Computed values

Crystal  Functional  Work of separation [J/m2]  Minimum interfacial distance [Å]  CPD [eV]
Fd-3m LaRu2(111) on P63/mmc Ti2AlC(0001)  r2SCAN+rVV10  3.02  2.55  -2.04